Calculated properties

TM predicts that LiLuS2 [R-3m, #166] ((0001) in-plane biaxial strain of -4.5%, no out-of-plane cell relaxation) has an electron effective mass of 0.37 electron masses.
r2SCAN+U predicts that CoWO3F2 [Cmcm] has an electron effective mass of 2.10 electron masses.
HSE06 predicts that chalcopyrite silver gallium telluride (uniaxial strain ε = +0.5% along [110]) has an electron effective mass of 0.10 electron masses.
r2SCAN+U gives Na3Fe5O9 [C2/c, #15] an electron effective mass of 38.00 electron masses.